orthorhombic Sc2TiO5 [Cmc2_1, orthorhombic] was studied in r2SCAN meta-GGA, where its net magnetic moment per f.u. equals 0.00 μ_B.
monoclinic Co3Ni3Cu [P2/m, monoclinic] was studied in r2SCAN meta-GGA (remark: the magnetic order is undecided), where its net magnetic moment equals 7.84 μB/formula unit.
Within HSEsol, CsPd2AuSe4 [C2/m] is found to have a total spin moment per formula unit of 0.00 μB.
Within ωB97X, orthorhombic lanthanum ferrite [Imma, orthorhombic] is found to have a net magnetic moment of 0.00 μB/formula unit.
Within r2SCAN meta-GGA, orthorhombic AgZnAl [Pnma, orthorhombic] is found to have a magnetic moment of 0.00 μB/formula unit.
tetragonal HfCoPdIn [P4/nmm, tetragonal] was studied in v2-sregTM (remark: another spin order may be lower), where its net magnetic moment per f.u. equals 1.01 μ_B.
Within HSE06 hybrid DFT, monoclinic ZnCo16Ge7O32 [Cm, monoclinic] is found to have a magnetic moment per formula unit of 50.00 μB.
rhombohedral CaNi3Ge7 [R-3c, rhombohedral] was studied in DFT (PBE), where its magnetic moment per formula unit equals 0.00 μB.
Co5Ni3 [Cmmm] was studied in DFT-LDA, where its magnetic moment equals 9.88 μB/formula unit.
Within r2SCAN+rVV10, tetragonal CsCdSb [P4/nmm, tetragonal] is found to have a magnetic moment of 0.00 μB/formula unit.
monoclinic CrMnSe4 [C2/m, monoclinic] was studied in r2SCAN+rVV10, where its magnetic moment equals 5.28 μB/formula unit.
cubic Ta6AlSn [Pm-3, cubic] was studied in r2SCAN meta-GGA, where its total spin moment equals 0.00 μB/formula unit.
Mg2TlSn2As5 [P1] was studied in r2SCAN meta-GGA, where its total magnetization equals 0.00 μB per formula unit.
hexagonal MgAuIn [P-62m, hexagonal] was studied in r2SCAN meta-GGA, where its total magnetization equals 0.00 μB per formula unit.
NaCuTe [I41md] was studied in r2SCAN meta-GGA, where its magnetic moment equals 0.00 μB/formula unit.
La3SnC [Pm-3m] was studied in r2SCAN+rVV10, where its total spin moment equals 0.00 μB/formula unit.